DFT results

FeCoGaAl in I-4m2 by DFT (r2SCAN) -> volume-normalized absorption cross section of a small nanosphere in water (400–700 nm) 16 μm²/μm³, volume-normalized absorption cross section of a small nanosphere in water (700–1350 nm) 4.2 μm²/μm³